Simulation summary

Crystal; Symmetry; Method; Result
NaLaSe2; No. 166; r2SCAN+rVV10; "heat capacity at constant volume (50 K) 40.8 J/(mol K); heat capacity at constant volume (100 K) 76.4 J/(mol K); heat capacity at constant volume (200 K) 92.8 J/(mol K); heat capacity at constant volume (298 K) 96.8 J/(mol K); heat capacity at constant volume (600 K) 98.8 J/(mol K); heat capacity at constant volume (1000 K) 99.6 J/(mol K)"
Hf6RuIr5; No. 10; DFT (r2SCAN); "distance to the convex hull 73 meV per atom; E_coh per atom 7.62 eV per atom; N(E_F) 0.51 per eV per atom; Sommerfeld parameter γ from the bare DOS at E_F 14.4 mJ/(mol K²); calculated density 17.06 g/cm³; energy of formation including the spin-orbit interaction -0.953 eV per atom"
strontium hexahydroxozincate (Sr2Zn(OH)6); No. 14; DFT (r2SCAN); "vibrational entropy S_vib at T = 50 K 22 J/(mol K); vibrational entropy S_vib at T = 100 K 74 J/(mol K); vibrational entropy S_vib at T = 200 K 177 J/(mol K); vibrational entropy S_vib at T = 298 K 261 J/(mol K); vibrational entropy S_vib at T = 600 K 447 J/(mol K); vibrational entropy S_vib at T = 1000 K 603 J/(mol K)"
Am4NiCu3; No. 6; DFT (r2SCAN); "distance to the convex hull 19 meV per atom; E_coh per atom 3.29 eV per atom; N(E_F) 0.78 per eV per atom; Sommerfeld parameter γ from the bare DOS at E_F 14.80 mJ/(mol K²); calculated density 11.3 g/cm³; energy of formation including the spin-orbit interaction -0.128 eV per atom"
Ca2ZnBiAs; No. 11; r2SCAN+rVV10; "heat capacity at constant volume (50 K) 52.5 J/(mol K); heat capacity at constant volume (100 K) 91.0 J/(mol K); heat capacity at constant volume (200 K) 114.0 J/(mol K); heat capacity at constant volume (298 K) 119.5 J/(mol K); heat capacity at constant volume (600 K) 123.5 J/(mol K); heat capacity at constant volume (1000 K) 124.0 J/(mol K)"
Ca3La3(BO3)5; No. 186; DFT (r2SCAN); "vibrational entropy S_vib at T = 50 K 23 J/(mol K); vibrational entropy S_vib at T = 100 K 109 J/(mol K); vibrational entropy S_vib at T = 200 K 296 J/(mol K); vibrational entropy S_vib at T = 298 K 452 J/(mol K); vibrational entropy S_vib at T = 600 K 801 J/(mol K); vibrational entropy S_vib at T = 1000 K 1102 J/(mol K)"
GaO; Imm2; DFT (r2SCAN); "vibrational entropy S_vib at T = 50 K 3.0 J/(mol K); vibrational entropy S_vib at T = 100 K 11.0 J/(mol K); vibrational entropy S_vib at T = 200 K 28.0 J/(mol K); vibrational entropy S_vib at T = 298 K 42.0 J/(mol K); vibrational entropy S_vib at T = 600 K 72.2 J/(mol K); vibrational entropy S_vib at T = 1000 K 96.6 J/(mol K)"
ScIr3Si7; No. 167; DFT (r2SCAN); "vibrational entropy S_vib at T = 50 K 13 J/(mol K); vibrational entropy S_vib at T = 100 K 63 J/(mol K); vibrational entropy S_vib at T = 200 K 174 J/(mol K); vibrational entropy S_vib at T = 298 K 262 J/(mol K); vibrational entropy S_vib at T = 600 K 439 J/(mol K); vibrational entropy S_vib at T = 1000 K 575 J/(mol K)"
Pt4Ni3Pd3Cu2; I4/mmm; PBEsol+DMFT; electronic specific heat coefficient 62.63 mJ/(mol K²)
La3Rh8Pd; No. 166; DFT (r2SCAN); "distance to the convex hull 9 meV per atom; E_coh per atom 5.52 eV per atom; N(E_F) 0.86 per eV per atom; Sommerfeld parameter γ from the bare DOS at E_F 24.2 mJ/(mol K²); calculated density 10.24 g/cm³"
Cu2MoBr6; C2/m; r2SCAN+U+rVV10; "distance to the convex hull 56 meV per atom; N(E_F) 0.62 per eV per atom; Sommerfeld parameter γ from the bare DOS at E_F 13.14 mJ/(mol K²); calculated density 4.96 g/cm³"
LaScGe; No. 129; DFT (r2SCAN); "distance to the convex hull 9 meV per atom; E_coh per atom 4.77 eV per atom; N(E_F) 0.59 per eV per atom; Sommerfeld parameter γ from the bare DOS at E_F 4.20 mJ/(mol K²); calculated density 5.47 g/cm³"
Mn2Pd9Sn; No. 123; DFT (r2SCAN); "distance to the convex hull 10 meV per atom; E_coh per atom 4.28 eV per atom; N(E_F) 0.67 per eV per atom; Sommerfeld parameter γ from the bare DOS at E_F 18.8 mJ/(mol K²); calculated density 10.78 g/cm³; energy of formation including the spin-orbit interaction -0.396 eV per atom"
Sc4Ru2Sn5; P2/m; DFT (r2SCAN); "distance to the convex hull 85 meV per atom; E_coh per atom 4.62 eV per atom; N(E_F) 0.51 per eV per atom; Sommerfeld parameter γ from the bare DOS at E_F 13.3 mJ/(mol K²); calculated density 6.90 g/cm³; energy of formation including the spin-orbit interaction -0.528 eV per atom"
HgBiP; No. 156; PET-OMAD-S (machine-learned potential); "lowest zone-center optical phonon frequency (negative if imaginary) 67.15 cm^-1; average linear thermal expansion coefficient at room temperature 27.23 ppm/°C; macroscopic Grüneisen parameter at room temperature 1.863; constant-pressure heat capacity at room temperature 75.90 J/(mol K); entropy S at T = 298.15 K 143.22 J/(mol K)"
antiperovskite Dy3AlC; -; DFT (r2SCAN); "vibrational entropy S_vib at T = 50 K 26.5 J/(mol K); vibrational entropy S_vib at T = 100 K 69.5 J/(mol K); vibrational entropy S_vib at T = 200 K 133.5 J/(mol K); vibrational entropy S_vib at T = 298 K 177.5 J/(mol K); vibrational entropy S_vib at T = 600 K 260.5 J/(mol K); vibrational entropy S_vib at T = 1000 K 323.0 J/(mol K)"